DFT results

Li2 Mg3 Te4 (P-42m) | HSEsol | magnetic moment 0.00 μB per formula unit
Mn1 Pt6 Zr1 (P4/mmm) | r2SCAN | total magnetic moment 5.0 μB per formula unit
Au1 K1 Na2 O2 (Pnnm) | r2SCAN+rVV10 | magnetic moment per formula unit 0.00 μB
Au1 O6 Sb1 Zn2 (Cc) | r2SCAN+rVV10 | total magnetic moment 0.00 μB/formula unit
YBiS3 (Pnma) | r2SCAN+D4 | net moment per formula unit 0.00 μB
As1 Ba1 F1 Sr1 (P-1) | r2SCAN | magnetic moment per formula unit 0.00 μB
Li8 Nb7 O24 Ta1 (R3) | PBE0 | total spin moment per formula unit 0.00 μB
Mg3 Si2 (P4/mbm) | revTPSS | net moment 0.00 μB/formula unit
Gd3Ta2N6 (I4/mmm) | r2SCAN | total magnetic moment 0.00 μB/formula unit
K1 Ni1 O9 V3 (R3) | PBE+U (remark: another spin order may be lower) | M_tot 2.00 μB per formula unit
Pt2 Sc1 (I41/amd) | r2SCAN | magnetic moment 0.00 μB/formula unit
Ag2InGaTe2Se2 (C2) | r2SCAN+rVV10 | magnetic moment 0.00 μB per formula unit
As1 Rb1 (P212121) | r2SCAN+rVV10 | total magnetic moment 0.00 μB per formula unit
Se8 Ta1 Ti2 V1 (P-1) | SCAN+rVV10 (remark: another spin order may be lower) | magnetic moment per formula unit 2.06 μB
LiZnAs (P63mc) | r2SCAN+rVV10 | magnetic moment 0.00 μB per formula unit
Ti6TaCo5 (Immm) | r2SCAN | net magnetic moment 2.73 μB/formula unit
La1 Mn1 O4 (I41/amd) | PBE | magnetic moment 0.00 μB per formula unit
Au2 Hf1 S3 (P1) | r2SCAN+rVV10 | magnetic moment 0.00 μB/formula unit
B7O9F3 (P1) | r2SCAN+rVV10 | magnetic moment per formula unit 0.00 μB
Al3 La2 Si3 (P3m1) | r2SCAN | net magnetic moment 0.00 μB per formula unit
Th4Ge3N2 (I4/mmm) | r2SCAN (remark: the magnetic order is undecided) | total magnetic moment 0.68 μB/formula unit
Be3 Cr2 Si1 (Cmcm) | r2SCAN | total magnetic moment per formula unit 0.00 μB
Cu1 Dy1 Pb1 (P63mc) | PBEsol (remark: other calculations of this phase find no net moment) | magnetic moment 4.81 μB/formula unit
Co4 Ni1 Pd1 (P3m1) | r2SCAN (remark: another spin order may be lower) | M_tot per f.u. 8.44 μB
Ag1 Ir1 Ni2 O6 (R3) | r2SCAN (remark: doubtful) | net magnetic moment 2.20 μB/formula unit
C7H5FeNO5 (P21/c) | r2SCAN+rVV10 | total spin moment 4.00 μB/formula unit
Mg3CdPo4 (Pmn21) | r2SCAN+rVV10 | total spin moment per formula unit 0.00 μB
half-Heusler DyPdBi | r2SCAN (remark: 4f moments left out) | net magnetic moment 0.00 μB per formula unit
MnCo3Se4 (P-43m) | LDA (remark: other calculations of this phase find no net moment) | magnetic moment 0.82 μB/formula unit
Al1 Cu1 O12 Sb4 (P2/m) | PBEsol | net magnetic moment 0.15 μB per formula unit
Ag1 Cu1 Ni2 (Amm2) | PBEsol | magnetic moment per formula unit 0.23 μB
Ca1 Pb1 Pt2 (P63/mmc) | r2SCAN+rVV10 | total magnetic moment 0.00 μB/formula unit